Computed values

Task: estimate the rVV10 result for tetragonal AlZr2Hf (space group P4/mmm).
Answer: unit cell volume (Z = 1) 84.18 Å³

Task: estimate the GGA-PBE result for orthorhombic GeHf2O6 (space group C222).
Answer: unit cell volume 399.3 Å³ and number of atoms in the cell 18